crystal; space group; theory; result
PtRh6Co; P4/mmm; DFT-r2SCAN; "density of states within about 0.4 eV of the Fermi level 1.279 states/eV per atom; largest spin moment on one atom 2.197 μB"
V3SrO8; C2/m; spin-polarised G₀W₀@HSE06 (with r2SCAN+U's spin-orbit coupling added); "splitting of the conduction edge between the spins by G0W0 from HSE06 with spin-orbit coupling 0.41 eV; margin from the conduction edge up to the lowest empty d level by G0W0 from HSE06 with spin-orbit coupling 0.00 eV"